Calculated properties

[DFT-HSE06] La4Zn3Ga [R-3m]: conventional cell volume (hexagonal axes, 24 atoms) = 647.5 Å³